Task: estimate the DFT (r2SCAN) result for iridarsenite (IrAs2) (temp. 300 K).
Answer: median mean free path Λ of thermal energy carriers 140 nm, median speed of heat-carrying phonons 2.8 km/s and median lifetime of heat-carrying phonons 43 ps

Q: What does r²SCAN+rVV10 give for MgGaAlTe2Se2 [P1] (at 300 K)?
A: The median mean free path Λ of thermal energy carriers is 91 nm, the median speed of heat-carrying phonons is 2.0 km/s and the median lifetime of heat-carrying phonons is 43 ps.

Q: What does DFT (r2SCAN) give for MgCr5Se8 [No. 216] (temp. 600 K)?
A: The median mean free path Λ of thermal energy carriers is 21 nm, the median speed of heat-carrying phonons is 2.3 km/s and the median lifetime of heat-carrying phonons is 7.9 ps.

Q: What does DFT (r2SCAN) give for Li2CaHfF8 [No. 82] (temp. 300 K)?
A: The median mean free path Λ of thermal energy carriers is 35 nm, the median speed of heat-carrying phonons is 2.5 km/s and the median lifetime of heat-carrying phonons is 13 ps.

Task: estimate the DFT (r2SCAN) result for wollastonite (CaSiO3) [No. 2] (temp. 300 K).
Answer: median mean free path Λ of thermal energy carriers 39 nm, median speed of heat-carrying phonons 3.9 km/s and median lifetime of heat-carrying phonons 7.9 ps

Q: What does DFT (r2SCAN) give for Y2CuAuO4 [No. 187] (temp. 600 K)?
A: The median mean free path Λ of thermal energy carriers is 29 nm, the median speed of heat-carrying phonons is 2.8 km/s and the median lifetime of heat-carrying phonons is 10 ps.

Task: estimate the DFT (r2SCAN) result for Sr6MnN5 [No. 193] (temp. 600 K).
Answer: median mean free path Λ of thermal energy carriers 9.4 nm, median speed of heat-carrying phonons 2.6 km/s and median lifetime of heat-carrying phonons 3.4 ps

Q: What does DFT (r2SCAN) give for BiPtScO6 [P42nm] (at 600 K)?
A: The median mean free path Λ of thermal energy carriers is 33 nm, the median speed of heat-carrying phonons is 3.0 km/s and the median lifetime of heat-carrying phonons is 10 ps.

Q: What does r²SCAN+rVV10 give for Sr2Ca2Sb2O [No. 139] (temp. 600 K)?
A: The median mean free path Λ of thermal energy carriers is 14 nm, the median speed of heat-carrying phonons is 2.5 km/s and the median lifetime of heat-carrying phonons is 5.5 ps.

Task: estimate the DFT (r2SCAN) result for PtP2 [No. 58] (temp. 600 K).
Answer: median mean free path Λ of thermal energy carriers 110 nm, median speed of heat-carrying phonons 3.1 km/s and median lifetime of heat-carrying phonons 32 ps

Q: What does DFT (r2SCAN) give for xenotime-type ScAsO4 (temp. 600 K)?
A: The median mean free path Λ of thermal energy carriers is 11 nm, the median speed of heat-carrying phonons is 3.7 km/s and the median lifetime of heat-carrying phonons is 2.2 ps.

Task: estimate the DFT (r2SCAN) result for Tb3Au3Sb4 [I-43d] (at 600 K).
Answer: median mean free path Λ of thermal energy carriers 22 nm, median speed of heat-carrying phonons 1.8 km/s and median lifetime of heat-carrying phonons 12 ps

Q: What does r²SCAN+rVV10 give for Ba3CaSe4 [No. 65] (temp. 300 K)?
A: The median mean free path Λ of thermal energy carriers is 32 nm, the median speed of heat-carrying phonons is 1.9 km/s and the median lifetime of heat-carrying phonons is 18 ps.

Task: estimate the DFT (r2SCAN) result for RhSn2 [No. 64] (temp. 300 K).
Answer: median mean free path Λ of thermal energy carriers 28 nm, median speed of heat-carrying phonons 2.2 km/s and median lifetime of heat-carrying phonons 9.8 ps

Q: What does r²SCAN+rVV10 give for Mn2CrSe6 [No. 12] (temp. 600 K)?
A: The median mean free path Λ of thermal energy carriers is 26 nm, the median speed of heat-carrying phonons is 2.2 km/s and the median lifetime of heat-carrying phonons is 9.9 ps.

Q: What does DFT (r2SCAN) give for PtSiS [No. 29] (temp. 600 K)?
A: The median mean free path Λ of thermal energy carriers is 87 nm, the median speed of heat-carrying phonons is 2.8 km/s and the median lifetime of heat-carrying phonons is 30 ps.

Task: estimate the DFT (r2SCAN) result for Y2AgAuO4 [No. 187] (temp. 300 K).
Answer: median mean free path Λ of thermal energy carriers 72 nm, median speed of heat-carrying phonons 2.7 km/s and median lifetime of heat-carrying phonons 29 ps

Q: What does r²SCAN+U give for MgScMoO4 [Imma] (at 600 K)?
A: The median mean free path Λ of thermal energy carriers is 83 nm, the median speed of heat-carrying phonons is 3.7 km/s and the median lifetime of heat-carrying phonons is 19 ps.

Task: estimate the DFT (r2SCAN) result for CaB2C6 [Fmm2] (at 300 K).
Answer: median mean free path Λ of thermal energy carriers 35 nm, median speed of heat-carrying phonons 9.9 km/s and median lifetime of heat-carrying phonons 3.4 ps

Q: What does DFT (r2SCAN) give for Ag2MgF8 [P21/c] (at 300 K)?
A: The median mean free path Λ of thermal energy carriers is 12 nm, the median speed of heat-carrying phonons is 1.9 km/s and the median lifetime of heat-carrying phonons is 6.2 ps.

Q: What does r²SCAN+rVV10 give for SmBr3 [No. 63] (temp. 600 K)?
A: The median mean free path Λ of thermal energy carriers is 6.3 nm, the median speed of heat-carrying phonons is 1.6 km/s and the median lifetime of heat-carrying phonons is 3.8 ps.

Task: estimate the r²SCAN+rVV10 result for SiAsTe3 [No. 148] (temp. 300 K).
Answer: median mean free path Λ of thermal energy carriers 44 nm, median speed of heat-carrying phonons 1.9 km/s and median lifetime of heat-carrying phonons 20 ps

Q: What does r²SCAN+U give for fresnoite-type Rb2V3O8 (temp. 300 K)?
A: The median mean free path Λ of thermal energy carriers is 1.2 nm, the median speed of heat-carrying phonons is 1.9 km/s and the median lifetime of heat-carrying phonons is 0.66 ps.

Task: estimate the r²SCAN+rVV10 result for BaSr4Te5 [No. 139] (temp. 300 K).
Answer: median mean free path Λ of thermal energy carriers 29 nm, median speed of heat-carrying phonons 1.7 km/s and median lifetime of heat-carrying phonons 15 ps